Formula	Symmetry	Case	Theory	Remark	Result
Ti2Cu2Au	P4/mbm, #127	-	r2SCAN	-	mean Bader basin volume (Ti) 10.3 Å³; mean Bader basin volume (Cu) 15.2 Å³; mean Bader basin volume (Au) 22.7 Å³
C12H6N4	P-1, #2	-	HSE06	-	calculated least direct gap 3.54 eV; calculated band gap with spin-orbit coupling 3.53 eV
Y3Ir2Cu	P4/mmm, #123	-	MACE-MPA-0 (machine-learned potential)	-	volume 20.6 Å³ per atom
C-type scandium oxide	-	magnesium-for-scandium substitution	HSE06	the host may rearrange around Mg_Sc(+1); shallow levels aren't counted	highest stable charge 1 e
RbTlGe2Cl6	R3, #146	-	PET-OMAD-S (machine-learned potential)	-	lowest optical phonon at the zone centre (negative if imaginary) 24.96 cm⁻¹
BaV3(BO3)4	P1, #1	-	PBEsol+U	signs depend on the cell's orientation	piezoelectric stress coefficient (e21) -0.10 C/m²; piezoelectric stress coefficient (e22) 0.26 C/m²; piezoelectric stress coefficient (e23) -0.40 C/m²; piezoelectric stress coefficient (e24) -0.09 C/m²; piezoelectric stress coefficient (e25) 0.10 C/m²; piezoelectric stress coefficient (e26) 0.09 C/m²
DyH2Br	R-3m, #166	-	r2SCAN+rVV10	-	hole mass (in the ab plane) 0.18 m_e; hole mass (along c) 46 m_e
Sr4Ca3MnO8	R-3m, #166	-	r2SCAN+U	-	quadrupole coupling size (Mn) 7.56 MHz; highest NQR line (Mn) 2.27 MHz
BaBi2Al2O7	R32	As substituting for Bi, 1 in 8	r2SCAN	-	substitution energy -0.75 eV
Cr5FeIr2N2	I4/mmm	-	PET-OMat-S (machine-learned potential)	-	volume 11.0 Å³ per atom
LaIr3B2	P6/mmm, #191	-	r2SCAN	-	bulk modulus 247 GPa
MgPt2O6	P-31m, #162	-	r2SCAN	-	magnetisation 0.24 T; spin polarisation at Fermi level -100 %